Simulation summary

| Formula | Symmetry | Functional | Result |
|---|---|---|---|
| YInN2 | P4/mmm | rev-vdW-DF2 | unit cell volume (4 atoms) 56.17 Å³ |
| PbGe | F-43m | r²SCAN | unit cell volume (8 atoms) 257.8 Å³ |
| Mo2SeTe3 | Pm | rVV10 | unit cell volume 154.6 Å³; number of formula units Z 1 |
| half-Heusler LaAuPb | - | r²SCANh | unit cell volume 348.0 Å³; number of formula units Z 4; volume per atom 29.00 Å³ |
| monoclinic aluminum niobate | C2/m | PBEsol | unit cell volume 282.6 Å³; number of formula units Z 4 |
| Sc6Ge5Se18 | P-3m1 | r²SCAN+rVV10 | unit cell volume (29 atoms) 715.7 Å³ |
| Cs4PtO4 | C2/m | PBEsol | unit cell volume 422.4 Å³; number of formula units Z 2 |
| SrGaSiH | P3m1 | r²SCAN | unit cell volume 74.96 Å³; number of formula units Z 1 |
| Rb2InBr5 | I4mm | HSEsol | unit cell volume (Z = 2) 615.5 Å³ |
| SrPb2Te3 | P-3m1 | rVV10+SOC | unit cell volume (6 atoms) 220.3 Å³ |
| LaCuGa2 | R-3m | HSE03 | unit cell volume (hexagonal axes) 254.4 Å³; number of formula units Z 3 |
| In3AlBi4 | R3m | LDA+SOC | unit cell volume (hexagonal axes) 856.5 Å³; number of atoms in the cell 24 |